Calculations on Tl2TcBr5Cl (space group I4mm) with r2SCAN+rVV10 yield a mean electron mass of 1.40 m_e.
Calculations on Cs3RbK2Bi2 (space group P3m1) with HSE yield a calculated least direct gap of 0.58 eV, a calculated band gap with spin-orbit coupling of 0.08 eV and a calculated least direct gap with spin-orbit coupling of 0.08 eV.
Calculations on MoBr6 (space group P-31m) with LDA yield a lowest optical phonon at the zone centre (negative if imaginary) of 50.16 cm⁻¹.
Calculations on La6Ni3Sn14 (space group Pmm2) with r²SCAN yield an energy of formation of -0.7 eV/atom.
With r²SCAN, we obtain for Ni3Mo2N4 (space group R-3m) a net moment of 0.0 μB/atom.
With GGA-PBEsol, we obtain for L12 Pd3Sn (space group Pm-3m) (+1.5% biaxial strain in the (111) plane, other dimensions held) a lowest optical phonon at the zone centre (negative if imaginary) of 102.5 cm⁻¹.
With r²SCAN, we obtain for PdSb2O6 (space group P-31m) an energy above hull of 15 meV/atom, a cohesive energy of 4.13 eV/atom, a density of 6.69 g/cm³ and a formation energy with spin-orbit coupling of -1.210 eV/atom.
With HSE, we obtain for a La-for-Ca substitution (La_Ca) in antiperovskite Ca3SnO (space group Pm-3m) a transition level above valence band (+1/0) of 0.37 eV and a transition level below conduction band (+1/0) of 0.00 eV.
Calculations on the (100) surface of Ti5N2 (space group C2/c) with r²SCAN yield a work function of 3.9 eV.
With r²SCAN, we obtain for the (130) surface of Cr9C7N2 (space group Immm) a surface energy of 1.9 J/m2.
Calculations on a (010) slab of lammerite (copper(II) arsenate) (space group P2_1/c) (2 O termination above Cu) with r²SCAN yield a moment within spheres of topmost atoms (Cu) of 0.63 μB.
With r2SCAN+rVV10, we obtain for BiAlSeCl4 (space group I-4) an energy above hull of 5 meV/atom, a cohesive energy of 3.44 eV/atom, a density of 3.82 g/cm³ and a formation energy with spin-orbit coupling of -1.367 eV/atom.
Calculations on Sr3Al3Ge2 (space group Cmcm) with r²SCAN (remark: metallic, and in good metals electrons carry most of the heat) yield a bulk over shear modulus of 1.37, a longitudinal sound speed of 4.88 km/s, a transverse sound speed of 2.97 km/s, a mean sound speed of 3.28 km/s, a Debye temperature of 324 K and a minimum lattice thermal conductivity of 0.66 W/(m K).
Calculations on downeyite (selenium dioxide) with r2SCAN+rVV10 yield a highest mode slope of -1.4 cm-1/GPa, a highest mode Gruneisen parameter of -0.04, a least Gruneisen parameter of modes from 50 cm-1 of -0.25 and a bulk modulus of 29 GPa.
Calculations on La3Zn8Ga3 (space group C2/m) with r²SCAN yield an elastic constant (C46) of -4.5 GPa.
With r2SCAN+rVV10 and r2SCAN, we obtain for CuC2NH2Br (space group P-1) an electron Frohlich coupling of 3.00, an electron polaron binding of 58 meV and a mean longitudinal polar phonon of 19 meV.